Simulation summary

[a learned potential, quasi-harmonic to first order, on a structure that the potential relaxed and DFT didn't] YBO3 [R-3c, #167]: thermal expansion coefficient along the c axis at 300 K from a machine-learned potential = 10.7 10⁻⁶/K